Within HSE06+SOC, In0.4375Ga0.5625As/CdS on InP(110) (remark: this method failed a lab check: barrier for electrons) is found to have a CBM of CdS relative to In<sub>0.4375</sub>Ga<sub>0.5625</sub>As of 0.072 eV.

Within r2SCAN, Ni2Pt (Cmcm) is found to have a mean atoms-in-molecules (AIM) charge on Ni of 0.27 e and a mean atoms-in-molecules (AIM) charge on Pt of -0.54 e.

Y3IrSn3 (C2/m) was studied in r2SCAN, where its mean atomic volume equals 25 Å³/atom.

Ti<sub>2</sub>MnPt<sub>9</sub> (P4/mmm) was studied in r2SCAN, where its mean atomic volume equals 15 Å³/atom.

CuCdAuSiTe4 (I-4) (temperature: 300) was studied in Boltzmann equation in r2SCAN+rVV10, where its BTE-calculated mean phonon thermal conductivity κ<sub>ph</sub> at 300 K using the r²SCAN functional equals 0.72 W/m·K, its lattice thermal conductivity along the least conductive direction at 300 K (BTE, r2SCAN) equals 0.63 W/m·K, its lattice thermal conductivity anisotropy ratio κ<sub>max</sub>/κ<sub>min</sub> at 300 K (BTE, r2SCAN) equals 1.21, its mean phonon Γ/ω at 300 K (r2SCAN BTE) equals 5.30 % and its relative coherence contribution to the lattice thermal conductivity at 300 K (BTE, r2SCAN) equals 14.78 %.

Within r2SCAN, CuZnGa3 (P-1) is found to have a 450 nm reflectance of 55 %, a 550 nm reflectance of 48 %, a 633 nm reflectance of 42 % and a 650 nm reflectance of 42 %.

Within r2SCAN, YInS3 (P212121) is found to have a mean atomic volume of 22 Å³/atom.

Within r2SCAN, LaFeGe<sub>3</sub> (I4mm) is found to have a mean E<sub>vac</sub> for a set of vacancies of 1.55 eV.

Li on Ca's site in Ca3AlN3 (P21/c) (site 4e at 0.35 0.72 0.8, in the growth that favours it most) was studied in r2SCAN with HSE06 band edges (remark: further charges may be stable), where its energy of defect formation with the Fermi level at the gap centre equals 0.39 eV.

LaZnPO (P4/nmm) (at 300 K) was studied in r2SCAN, where its intragrain lattice thermal conductivity along a for a grain size of 100 nm equals 7.3 W/m·K, its lattice thermal conductivity along the b axis within a single 100 nm grain equals 7.3 W/m·K and its single-grain lattice thermal conductivity κ<sub>l</sub> (c axis, 100 nm grain) equals 1.7 W/m·K.

Within r2SCAN, EuRu<sub>2</sub>Si<sub>2</sub> (I4/mmm) is found to have a formation energy per atom of -0.8 eV atom⁻¹.

Within r2SCAN+rVV10, C<sub>10</sub>H<sub>16</sub>Ag<sub>2</sub>Br<sub>4</sub>N<sub>4</sub> (P2<sub>1</sub>/c) is found to have a shear modulus G of 5.5 GPa, an E-modulus of 14.9 GPa, a Poisson's ratio ν of 0.35, a crystal density of 2.77 g/cc, an inverse volume compressibility of 15.9 GPa and a universal anisotropy index A^U of 0.81.